SrAu2Al2 (I4/mmm) was studied in rev-vdW-DF2, where its volume of the conventional unit cell (Z = 2) equals 215.6 Å³.
Within DFT (r2SCAN), Ca₃Ir₆P₅ (Pmmn) is found to have a volume of the conventional unit cell (28 atoms) of 460.6 Å³.
Ga₂AlN₃ (P6₃mc) was studied in WC, where its volume of the conventional unit cell equals 134.6 Å³ and its number of atoms in the cell equals 12.
Within DFT (r2SCAN), Ca₃MgTe₄ (P4̄3m) is found to have a volume of the conventional unit cell (Z = 1) of 333.1 Å³.
Within DFT (r2SCAN), BaIrSn₃ (I4mm) is found to have a volume of the conventional unit cell of 266.7 Å³, a number of formula units Z of 2 and a volume per atom of 26.67 Å³.
Within PET-MAD-S 1.6 (machine-learned potential), BeCdHgZnS₄ (Pm) is found to have a volume of the conventional unit cell (Z = 1) of 166.9 Å³.
YCo₂Ga₃ (Cmcm) was studied in DFT (r2SCAN), where its volume of the conventional unit cell (24 atoms) equals 374.9 Å³.
Within HSE03, Ti₃Mo₅ (P4/mmm) is found to have a volume of the conventional unit cell (8 atoms) of 124.3 Å³.
pyrite-type nickel disulfide (Pa3̄) was studied in DFT (LDA), where its volume of the conventional unit cell equals 163.9 Å³ and its number of atoms in the cell equals 12.
Sn₃PO₄F₃ (R3) was studied in DFT-PBE, where its volume of the conventional unit cell (hexagonal axes, 33 atoms) equals 605.6 Å³.
Within DFT (r2SCAN), Tl3VO4 (I-42m) is found to have a volume of the conventional unit cell of 335.2 Å³, a number of atoms in the cell of 16 and a volume per atom of 20.95 Å³.
Within DFT-PBEsol, NbTi₃Sb₂P₂ (P3m1) is found to have a volume of the conventional unit cell (8 atoms) of 141.3 Å³.
Sc4BSe3 (R-3m) was studied in r²SCAN+rVV10, where its volume of the conventional unit cell (hexagonal axes, Z = 3) equals 456.2 Å³ and its volume per atom equals 19.01 Å³.
Within PET-OMAD-S (machine-learned potential), K₂CdSnBr₆ (R3) is found to have a volume of the conventional unit cell (hexagonal axes, 30 atoms) of 1005 Å³ and a volume per atom of 33.51 Å³.
zinc germanium nitride (P6̄m2) was studied in rev-vdW-DF2, where its volume of the conventional unit cell equals 52.60 Å³ and its number of formula units Z equals 1.
Within optB86b-vdW, Al₂PSb (R3m) is found to have a volume of the conventional unit cell (hexagonal axes) of 299.5 Å³ and a number of atoms in the cell of 12.